Calculated properties

Calculations on spinel cobalt rhodite with PBE+U yield a magnetic moment of 0.00 μB/formula unit.
With DFT (PBEsol), we obtain for cubic Cr3Si (trichromium silicide) in Fm-3m, cubic (remark: another spin order may be lower) a magnetic moment of 1.00 μB/formula unit.
Calculations on Mn3Ni in P63/mmc with DFT (r2SCAN) yield a magnetic moment of 3.55 μB/formula unit.
With DFT (r2SCAN), we obtain for orthorhombic CeRhSb in Pnma, orthorhombic a magnetic moment of 0.00 μB/formula unit.
With DFT (PBEsol), we obtain for orthorhombic RbTaO3 (rubidium tantalate) in Amm2, orthorhombic a magnetic moment of 0.00 μB/formula unit.
Calculations on orthorhombic Y4Ga2O in Cmce, orthorhombic with DFT (r2SCAN) yield a magnetic moment of 0.00 μB/formula unit.
With DFT (r2SCAN), we obtain for TlZr3Te2 in P4/mmm a magnetic moment of 0.00 μB/formula unit.
With DFT (r2SCAN), we obtain for tetragonal Ca2Pt7HgP3 in I-4m2, tetragonal a magnetic moment of 0.00 μB/formula unit.
Calculations on hexagonal BaPd3Ge2 in P6/mmm, hexagonal with DFT (PBEsol) yield a magnetic moment of 0.00 μB/formula unit.
With r2SCAN+U, we obtain for triclinic K2Mn(SeO4)2·2H2O in P-1, triclinic a magnetic moment of 0.00 μB/formula unit.
Calculations on tetragonal Sr2HfMnO6 in P4/mmm, tetragonal with DFT (PBE) (remark: not the ground state) yield a magnetic moment of 3.02 μB/formula unit.
With hybrid DFT (HSE06), we obtain for Ag2MoO4 in Fd-3m a magnetic moment of 0.00 μB/formula unit.
With r2SCAN+rVV10, we obtain for rhombohedral KLa3Se4 in R-3m, rhombohedral a magnetic moment of 0.00 μB/formula unit.
With hybrid DFT (HSE06), we obtain for RbAuI2 in P4/mbm a magnetic moment of 0.00 μB/formula unit.
Calculations on LiGa(CN2)2 in C2/m with r2SCAN+D4 yield a magnetic moment of 0.00 μB/formula unit.
Calculations on tetragonal La2Mo2O7 in I41/a, tetragonal with r2SCAN+U yield a magnetic moment of 4.00 μB/formula unit.